DFT results

Formula	Symmetry	Case	Functional	Remark	Result
Cr₉In₇S₂₄	Cm	(010) surface plane, In termination above 2 S, InCr₂S₄, 2 S, Cr and CrS	DFT (r2SCAN)	-	moment within spheres of topmost atoms (Cr) 2.58 μB
Mn₂NbP₁₂	C2/c	(10-1) surface plane, P termination above 3 P	DFT (r2SCAN)	-	moment within spheres of topmost atoms (Nb) 0.08 μB
W₂BaO₆	C2/m	(021) surface plane, 2 O termination above W	r²SCAN+U	-	moment within spheres of topmost atoms (W) 0.36 μB
MnSmCsSe₃	Cmcm	(011) surface plane, Mn termination above Se	r²SCAN+rVV10	4f moments left out	moment within spheres of topmost atoms (Mn) 4.16 μB
Al₄PtCeGe₂	R-3m	(10-14) surface plane, Al termination above Al and Ge	DFT (r2SCAN)	-	moment within spheres of topmost atoms (Ce) 1.04 μB